Ba3Sn2O7 [I4/mmm]; Boltzmann equation in r2SCAN; Wigner coherence term as a fraction of the total lattice thermal conductivity at 300 K (r2SCAN, Boltzmann transport): 5.46 %; ratio of κL in the most conductive direction to that in the least conductive at 300 K (Boltzmann transport, r²SCAN): 1.88; lattice thermal conductivity along the least conductive direction at 300 K (r2SCAN): 3.32 W m-1 K-1; average frequency-normalised phonon linewidth at 300 K (Boltzmann transport, r2SCAN): 2.35 %; average κL at 300 K (BTE, r2SCAN): 5.28 W m-1 K-1
Zr4PSe5 [C2/m], (100) surface, ending in 2 Se over Zr; DFT-r2SCAN; direction-averaged surface stress (tensile positive): 0.3 N/m
W2O2(PO4)(P2O7) [P21/c, monoclinic]; r2SCAN+U; average atomic basin volume of tungsten from Bader analysis: 9.6 Å3; average atomic basin volume of phosphorus from Bader analysis: 2.8 Å3; average atomic basin volume of oxygen from Bader analysis: 16.3 Å3
Eu2Mg17 [P63/mmc]; DFT-r2SCAN; Eu 5d PDOS at EF (states/eV/Eu atom): 1.06; Eu 4f PDOS at EF (states/eV/Eu atom): 0.40
Ti-V-Mo compound Ti2V2Mo5 [P1, triclinic]; DFT-r2SCAN; average volume per atom: 15 Å³/atom
calcium hafnium oxide Ca2Hf7O16 [R-3, rhombohedral], Al_Hf center, 18f site at (0.0, 0.37, 0.89); DFT-HSE06; donor level (+/0) above Ev: 0.72 eV; donor level (+/0) below Ec: 5.26 eV; acceptor level (0/-) above Ev: 0.82 eV; acceptor level (0/-) below Ec: 5.16 eV
GeNb3S6 [P6322, hexagonal]; r2SCAN+rVV10; crystal density: 4.63 g/cm³; formation energy with respect to competing phases: -10 meV/atom; atomization energy per atom: 5.42 eV atom⁻¹; DOS at EF: 0.29 per eV per atom [experimental value: GeNb3S6 (2H-NbS2 superstructure, hexagonal): density 4.64 g/cm³ (calculated from lattice parameters, X-ray)]
NaRh2SiP [I4mm, tetragonal]; DFT-HSE06; calculated bandgap energy: 0.0 eV
Ga6AlN3As4 [Imm2, orthorhombic]; PET-MAD-S 1.6 (machine-learned potential); arithmetic mean of the Voigt and Reuss shear moduli: 56.63 GPa; VRH Young's modulus: 143.5 GPa; Poisson's ratio νH in the Hill approximation: 0.267; Vickers hardness HV from an empirical formula: 8.550 GPa; aggregate compressional wave velocity VP: 5.728 km/s; S-wave velocity of the polycrystalline material: 3.231 km/s
ordered Ge0.1Si0.9 [Imm2, orthorhombic]; LAK (remark: doubtful: it includes the strain energy of another functional's geometry); E_form: 0.0 eV atom⁻¹
La-Ir-In compound La4IrIn [F-43m, cubic]; DFT-r2SCAN; density of states at the Fermi level with spin-orbit coupling: 0.91 per eV per atom
manganese aluminum fluoride MnAlF5 [Cmcm, orthorhombic], neutral Vac_Mn center, Mn-rich conditions; r2SCAN+U; change in total magnetization: 3 μ_B
film of CaGe on 3C-SiC(100); DFT-r2SCAN; areal energy density of the interface: 1.62 J m-2
Ag3Cu3P2S8 [P1, triclinic], Cl_S center, Wyckoff site 1a, x = 0.4, y = 0.5, z = 0.78; r2SCAN with HSE06 band edges; ZPL (h⁺ capture at q = -1): 1.17 eV; lattice relaxation energy for hole capture by the -1 charge state: 0.28 eV; avg. phonon energy (h⁺ capture at q = -1): 26 meV; HR factor S, lower limit (h⁺ capture, charge state -1): 11.1; ΔEb (classical, nonradiative hole capture, q = -1): 0.69 eV; vertical emission energy for radiative hole capture by the -1 state: 0.88 eV
MgIr2Cu [C2/m]; DFT-r2SCAN; B0: 198 GPa
sodium lead chloride Na3PbCl6 [R-3, rhombohedral]; r2SCAN+rVV10; 6s orbital population per Pb atom (occupied states): 1.6; band center ε_6s − E_VBM of occupied Pb states: -6.83 eV; 6p orbital population per Pb atom (occupied states): 1.4; 3p orbital population per Cl atom (occupied states): 5.6; band center ε_3p − E_VBM of occupied Cl states: -1.96 eV
strontium phosphide SrP2 [P21/c, monoclinic], C_P center, Wyckoff 4e, x = 0.16, y = 0.69, z = 0.33; r2SCAN with HSE06 band edges; ZPL (h⁺ capture at q = -1): 0.87 eV; lattice relaxation energy for hole capture by the -1 charge state: 0.44 eV; avg. phonon energy (h⁺ capture at q = -1): 30 meV; HR factor S, lower limit (h⁺ capture, charge state -1): 14.6; ΔEb (classical, nonradiative hole capture, q = -1): 0.11 eV; vertical emission energy for radiative hole capture by the -1 state: 0.43 eV
calcium magnesium copper arsenide Ca3Mg2Cu2As4 [P-3m1, trigonal], at T = 600 K; DFT-r2SCAN; median mean free path of heat carriers: 10 nm; v_median of heat-carrying phonons: 2.7 km/s; median τ of heat-carrying phonons: 3.3 ps
Fe3Te3O9(TeO3) [P21/c]; r2SCAN+U; Te–O nearest-neighbor distance: 1.86 Å; Fe–O nearest-neighbor distance: 1.95 Å
calcium tin sulfide CaSn3S4 [Cmmm, orthorhombic]; DFT-r2SCAN; Vzz(Ca): -0.13 ×10²¹ V/m²; Ca quadrupolar coupling magnitude: 0.132 MHz; maximum calcium nuclear quadrupole resonance (NQR) frequency: 0.028 MHz
strontium bismuth bromide Sr5Bi3Br [P63/mcm, hexagonal]; r2SCAN+rVV10; average Bader charge of Sr: 1.37 e; average Bader charge of Bi: -1.98 e; average Bader charge of Br: -0.91 e
BaSeO4 [P21/c, monoclinic]; DFT-r2SCAN; Ba phonon band center: 97 cm⁻¹; Se phonon band center: 335 cm⁻¹; O phonon band center: 427 cm⁻¹
non-crystalline 41.8Ta2O5–42.6MgO–15.6HfO2 (mol%); r2SCAN+rVV10 (remark: a learned potential made the glass); mass per unit volume: 7.244 g/cm³; Young's modulus: 106.078 GPa; average coordination number of the cations: 5.680; bond length (mean): 2.012 Å; ΔEf: -3.113 eV atom⁻¹
C8H24FeN2Se10Sn4 [I-4, tetragonal]; DFT-HSE06; calculated smallest direct gap: 2.03 eV; calculated band-gap energy (incl. SOC): 2.03 eV